formula  space group  theory  remark  cell volume (Z = 1) [Å³]
Fe4Cd3Ge  P4/mmm, #123  DFT (r2SCAN)  doubtful: it relaxed to a cell whose proportions differ from the given one's by over 8%  123.7